Calculated properties

r2SCAN+rVV10 shifted to the HSE06 gap run on BaSn2O3 (Pca21) finished: refractive index at long wavelengths = 2.48, electronic permittivity = 6.13, refractive index at 589 nm = 3.07, birefringence at long wavelengths = 0.259, birefringence at 589 nm = 0.986, onset of direct absorption at 1 per μm = 1.99 eV
r2SCAN+rVV10 shifted to the HSE06 gap run on TlSrSbI6 (P312) finished: refractive index at long wavelengths = 2.32, electronic permittivity = 5.40, refractive index at 589 nm = 2.58, birefringence at long wavelengths = 0.007, birefringence at 589 nm = 0.011, onset of direct absorption at 1 per μm = 2.78 eV